Simulation summary

Crystal; Symmetry; Functional; Curie Weiss temperature [K]
VPbTeO6; P-31c; DFT (r2SCAN); -39
FeTaB4; P6/mmm; DFT (r2SCAN); -855
CaLa12Co6; Im-3; DFT (r2SCAN); 153
AgMo3O14P2; P2_1/m; r2SCAN+U; -1.9